1. AgAlTeSe [Cc]: HSE calculated direct gap Eg^dir 2.14 eV, calculated electronic band gap Eg with SOC included 2.04 eV, calculated lowest direct bandgap including spin-orbit interaction 2.04 eV
2. rock-salt BaO [Fm-3m]: HSE calculated direct gap Eg^dir 3.27 eV, calculated electronic band gap Eg with SOC included 3.23 eV [experiment: smallest direct gap 3.98 eV (NaCl type, single crystal, 2 K, direct gap at X point), band gap 3.98 eV (NaCl structure, 2 K, direct, at X)]
3. vacancy-ordered double perovskite Cs2PdBr6: HSE calculated direct gap Eg^dir 1.52 eV, calculated electronic band gap Eg with SOC included 1.42 eV [experiment: band gap 1.6 eV (vacancy-ordered perovskite, direct)]
4. K2Bi2US6 [C2/m]: HSE calculated direct gap Eg^dir 2.59 eV